First-principles data

Ba2CaGa2As4 in C2/m | r2SCAN+rVV10 shifted to the HSE06 gap | refractive index in the long-wavelength limit 3.34 | clamped-ion dielectric permittivity ε(∞) 11.2 | refractive index at 589 nm 3.75 | Δn(λ → ∞) 0.235 | refractive-index anisotropy at 589 nm 0.333 | photon energy at which the direct absorption coefficient reaches 1 μm⁻¹ 0.62 eV
TlVCl6 in R-3 | r2SCAN+rVV10 shifted to the HSE06 gap | refractive index in the long-wavelength limit 2.67 | clamped-ion dielectric permittivity ε(∞) 7.14 | refractive index at 589 nm 3.21 | Δn(λ → ∞) 0.221 | refractive-index anisotropy at 589 nm 0.380 | photon energy at which the direct absorption coefficient reaches 1 μm⁻¹ 1.77 eV
Hf2ZrTi3N6 in C2/m | r²SCAN | magnitude of C_Q(Zr) 0.558 MHz | highest NQR transition frequency for Zr 0.156 MHz
Zn3In2Te6 in R3, holes | r2SCAN + spin-orbit coupling (remark: The undoped crystal's own electrons and holes change the coefficient by 10 μV/K or more up to 10¹⁸ per cm³ at 900 K, and the second set's often at heavier doping and lower temperature too. Those values hang on the gap, and on giving electrons and holes the same relaxation time. r2SCAN usually makes a gap too narrow. HSE06 gives these bands a gap of 1.25 eV) | Seebeck coefficient α for a doping density of 1e+18/cm³ at 300 K 482 uV/K | Seebeck coefficient α for a doping density of 1e+19/cm³ at 300 K 288 uV/K | Seebeck coefficient α for a doping density of 1e+20/cm³ at 300 K 117 uV/K | Seebeck coefficient α for a doping density of 1e+21/cm³ at 300 K 29 uV/K
Ag3NbS4 in P-43m, antisite Ag on the Nb sublattice (Ag_Nb), at the chemical potential limit most favorable to the defect | r2SCAN+rVV10 with HSE06 band edges (remark: further charges may be stable) | formation energy E_f of the defect with charge -4 for a Fermi level at the top of the valence band 11.24 eV
LiSr2CuN2 in P4_2/mnm | r2SCAN shifted to the HSE06 gap | refractive index in the long-wavelength limit 2.48 | clamped-ion dielectric permittivity ε(∞) 6.15 | refractive index at 589 nm 2.81 | Δn(λ → ∞) 0.060 | refractive-index anisotropy at 589 nm 0.038 | photon energy at which the direct absorption coefficient reaches 1 μm⁻¹ 1.61 eV
Cu2ZnSiS4 in Pc | r²SCAN | static k value 8.7
Sr3Ga4O9 in P-1, O vacancy (V_O), 2i, frac. coords. 0.3 0.64 0.91, growth conditions minimizing the defect's E_form | r2SCAN with HSE06 band edges (remark: further charges may be stable) | defect formation energy E^f for a mid-gap Fermi level 0.20 eV